Simulation summary

Compound; Symmetry; Theory; Result
In5P4Sb; I-4; DFT (PBEsol); "volume of the conventional unit cell 539.7 Å³; number of formula units Z 2"
BAlN2; P3m1; MACE-MPA-0 (machine-learned potential); "volume of the conventional unit cell (4 atoms) 33.14 Å³; volume per atom 8.286 Å³"
AlSb; F-43m; PET-OMat-S+D3(BJ) (machine-learned potential); "volume of the conventional unit cell (Z = 4) 233.0 Å³; volume per atom 29.13 Å³"
SrSm2Al2O7; I4/mmm; r2SCAN meta-GGA; "volume of the conventional unit cell 274.3 Å³; number of formula units Z 2"
La5InAl2; I4/mcm; r2SCAN meta-GGA; "volume of the conventional unit cell 1028 Å³; number of atoms in the cell 32"
In2PSb; R3m; revPBE+D3(BJ); "volume of the conventional unit cell (hexagonal axes) 359.0 Å³; number of formula units Z 3"
AgOs2S2Cl; I4/mmm; r2SCAN meta-GGA; "volume of the conventional unit cell (Z = 2) 239.5 Å³; volume per atom 19.96 Å³"
ScFe2SiC; Cmcm; DFT (PBEsol); "volume of the conventional unit cell 236.4 Å³; number of atoms in the cell 20"
IrNi3SiGe; P-6m2; rSCAN; "volume of the conventional unit cell (Z = 1) 72.96 Å³; volume per atom 12.16 Å³"
Zn2GaAsO6; C2/c; r2SCAN meta-GGA; "volume of the conventional unit cell (40 atoms) 418.8 Å³; volume per atom 10.47 Å³"
Ga6NP4As; R3; PET-OMAD-S (machine-learned potential); "volume of the conventional unit cell (hexagonal axes) 672.2 Å³; number of atoms in the cell 36; volume per atom 18.67 Å³"
ZnIn3AsTe4; P1; HISS; "volume of the conventional unit cell 291.7 Å³; number of atoms in the cell 9"